Simulation summary

- MoW6 (space group C2/m): DFT-r2SCAN volume 15.9 Å³ per atom
- GaTa₂ (space group No. 140): DFT-r2SCAN n(Ta 5d) per atom summed over filled states 4.0, occupied Ta 5d band center relative to the Fermi level -2.20 eV, n(Ga 4s) per atom summed over filled states 1.0, occupied Ga 4s band center relative to the Fermi level -7.72 eV, n(Ga 4p) per atom summed over filled states 2.5, occupied Ga 4p band center relative to the Fermi level -3.58 eV
- Ta2In2O2BrCl7 (space group P1): r2SCAN+rVV10 volume 24.0 Å³ per atom
- (1 0 2)-oriented Cu₃BSe₄ surface (space group No. 121): DFT-r2SCAN electron work function 5.59 eV
- BeCd₃S₄ (space group No. 121), cadmium-site praseodymium, Wyck. 2a, frac. coords. 0 0 0, most defect-favoring growth limit: r2SCAN with HSE06 band edges defect formation energy at mid-gap 0.68 eV
- Cmcm TiSi2(010) on Fm-3m Mg2Sn(111): r2SCAN+rVV10 (remark: this method failed a lab check: work of separation) work of separation 1.34 J/m^2
- Pd₃CdO₄ (space group No. 223): DFT-r2SCAN real permittivity ε′ at 633 nm 2.5, absorptive part ε2 of the complex permittivity for 633 nm light 13
- SnMoO4 (space group I41md), (110) surface, ending in half a plane of O over half a plane of O and SnMo: DFT-r2SCAN isotropic surface stress f (tensile positive) -0.3 N/m
- (0 0 1)-oriented Y₁₃Gd₃O₂₄ surface (space group No. 5), YO₃-terminated, with 2 Y beneath, from the bulk band edges: DFT-r2SCAN surface ionisation energy 4.96 eV
- triclinic MoZnO₄, absolute temperature 300 K: DFT-r2SCAN lattice contribution to the thermal conductivity along b within one grain of size 100 nm 1.1 W/m-K
- W₆AgLa₆Ca₂Ba₆O₃₆ (space group No. 2): r2SCAN+U+rVV10 volume 14.0 Å³ per atom
- Zn₂AgAu₂Ca (space group No. 164): DFT-PBEsol softest optical mode frequency at q = 0 (negative if unstable) 59.54 cm⁻¹
- CdTl₂GeS₄ (space group No. 121): DFT (LDA) Debye characteristic temperature from elastic data 170.5 K
- a-In₂₄.₉Zn₁₈.₈O₅₆.₂: r2SCAN+rVV10 (remark: a learned potential made the glass) mean Born effective charge (BEC) on indium atoms 3.19 e, mean Born effective charge (BEC) on oxygen atoms -2.12 e, mean Born effective charge (BEC) on zinc atoms 2.12 e
- AlCaGe (space group No. 187): DFT-r2SCAN small-sphere absorption in water over the 400–700 nm range 14 μm²/μm³, small-sphere absorption in water over the 700–1350 nm range 10 μm²/μm³
- Rb₂SBr₆ (space group No. 225): DFT-PBEsol formation energy per atom -1.00 eV atom⁻¹